First-principles data

| formula | space group | system | method | remark | result | lab value |
|---|---|---|---|---|---|---|
| CeCl₃·7H₂O | P1̄, triclinic | - | r2SCAN+rVV10 | - | distance to the next valence band of its spin 0.00 eV | - |
| MnS2 | P63/mmc | - | HSE06+D3(BJ) | - | largest spin moment on one atom 3.308 μB | MnS2 (Pa-3): ordered moment 5 μB (for Mn, 4.2 K) |
| rutile GeO2 | P42/mnm | Cu substituting for Ge, 1 in 8 | r2SCAN+D3(BJ) | doubtful: the moment doesn't fit the electron count, so bands are partly filled on this k-mesh | net spin moment of the cell 0.508 μB; largest spin moment on one atom 0.279 μB | - |
| CaPtGa₃ | I4mm, tetragonal | - | DFT (r2SCAN) | - | reflectance (450 nm) 53 %; reflectance (550 nm) 71 %; reflectance (633 nm) 71 %; reflectance (650 nm) 71 % | - |